DFT results

At the DFT-r2SCAN level, FeScO₃ (Pnma, No. 62) shows a maximum altermagnetic spin splitting of 0.11 eV, a mean altermagnetic spin-splitting energy ⟨ΔE⟩ of 0.024 eV and an energy by which the lowest altermagnetic ordering is favored over its best non-AM competitor of 26.4 meV per magnetic atom.